First-principles data

| Formula | Symmetry | Theory | Magnetic anisotropy constant [MJ/m³] | Magnetic anisotropy energy [meV per magnetic atom] |
|---|---|---|---|---|
| scandium chromium indium carbide Sc2CrInC | #123 | r²SCAN + SOC | -0.77 | -0.41 |